Computed values

Task: estimate the r2SCAN+rVV10 result for triclinic C$_{14}$H$_{13}$BrN$_{2}$OS (space group P-1, no. 2).
Answer: magnitude of the S quadrupole coupling constant 34.3 MHz, highest nuclear quadrupole resonance frequency of sulfur 18.3 MHz, zz component of the Br electric-field-gradient tensor in its principal axis system 74.5 ×10²¹ V/m², Br quadrupolar asymmetry parameter η$_{Q}$ 0.06, magnitude of the Br quadrupole coupling constant 556 MHz and highest nuclear quadrupole resonance frequency of bromine 278 MHz